First-principles data

| Compound | Space group | Functional | Poisson's ratio ν | ρ_calc [g/cm3] | K [GPa] | Longitudinal acoustic velocity [km/s] |
|---|---|---|---|---|---|---|
| AlIn₃Ag₄Sr₂ | P-4m2 | DFT (r2SCAN) | 0.40 | 6.62 | 54.8 | 3.29 |